Calculated properties

[r2SCAN] Li2Pd3Cu (P-3m1): cell volume = 81.72 Å³, number of formula units Z = 1
[PBEsol] ordered ZnS0.75Te0.25 (R3m): cell volume (hexagonal axes, 24 atoms) = 510.6 Å³, volume per atom = 21.28 Å³
[PET-OMat-S (machine-learned potential)] ordered In0.75Ga0.25P (R3m): cell volume (hexagonal axes) = 601.1 Å³, number of atoms in the cell = 24
[HSE06] La2Tc3O9 (Imma): cell volume = 730.2 Å³, number of formula units Z = 4
[optB88-vdW] BaSbTe2F (C2/m): cell volume = 651.8 Å³, number of formula units Z = 4
[HSE06] InGa5N6 (Pmn21): cell volume = 287.3 Å³, number of atoms in the cell = 24
[r2SCAN] CsCl-type RhHf: cell volume = 34.44 Å³, number of formula units Z = 1
[r2SCAN] Hf2TiC2N (P-3m1): cell volume = 68.88 Å³, number of formula units Z = 1, volume per atom = 11.48 Å³